DFT results

MACE-MPA-0 (machine-learned potential) gives Sn3Si3GeC3 (Cm) a unit-cell volume (Z = 2) of 343.9 Å³ and a volume per atom of 17.20 Å³. PBE+D3(BJ) gives WReSSe3 (P3m1, No. 156) a unit-cell volume (Z = 1) of 112.5 Å³. DFT (r2SCAN) predicts that Rb5NaS2Te (P4/mmm) has a unit-cell volume of 449.3 Å³, a number of formula units Z of 1 and a volume per atom of 49.92 Å³. SCAN predicts that SrCaHf2O6 (Fm-3m, No. 225) has a unit-cell volume of 541.3 Å³ and a number of formula units Z of 4. DFT (r2SCAN) predicts that rock-salt niobium carbide (Fm-3m, No. 225) has a unit-cell volume (Z = 4) of 90.05 Å³. DFT (PBEsol) predicts that beta-Y2NCl3 has a unit-cell volume (Z = 4) of 535.3 Å³ and a volume per atom of 22.31 Å³. DFT (PBEsol) gives La2TiO5 (Pnma, No. 62) a unit-cell volume of 485.8 Å³ and a number of atoms in the cell of 32. WC gives fcc gold a unit-cell volume of 68.48 Å³ and a number of atoms in the cell of 4. DFT (PBEsol) gives HfTiGeSi3 (C2) a unit-cell volume (12 atoms) of 182.6 Å³ and a volume per atom of 15.22 Å³. DFT (r2SCAN) predicts that Ca3LuSi6 (Amm2, No. 38) has a unit-cell volume (20 atoms) of 416.0 Å³. optB88-vdW gives ZnB4In (Pmmm, No. 47) a unit-cell volume (6 atoms) of 63.91 Å³. DFT (PBE) predicts that Ba2H6CoO6 (P2_1/c, No. 14) has a unit-cell volume of 330.9 Å³ and a number of formula units Z of 2.